DFT results

Zr4BiSbAs2 in P-6m2, no. 187 / DFT-r2SCAN / plasma frequency 2.34 eV / rms Fermi velocity 4.10 ×10⁵ m/s / resistivity times mean free path 40.7 ×10⁻¹⁶ Ω m² / lowest plasma frequency 1.98 eV / highest plasma frequency 2.50 eV / resistivity times mean free path along best axis 35.6 ×10⁻¹⁶ Ω m²
potassium neptunium plutonium sulfide K4Np3PuS8 in R-3m, no. 166 / r2SCAN+rVV10 shifted to the HSE06 gap / refractive index at 589 nm (across c) 2.53 / refractive index at 589 nm (along c) 2.25
Ni3V2S8 in Pbam / DFT-r2SCAN / electrons per atom (filled shells, Ni 3d) 8.6 / band centre from the valence band top (filled shells, Ni 3d) -2.22 eV / electrons per atom (filled shells, V 3d) 3.8 / band centre from the valence band top (filled shells, V 3d) -2.61 eV / electrons per atom (filled shells, S 3p) 4.4 / band centre from the valence band top (filled shells, S 3p) -3.45 eV
dysprosium aluminum boride DyAlB4 in P6/mmm, no. 191, (0001) facet / DFT-r2SCAN / surface energy 2.34 J/m2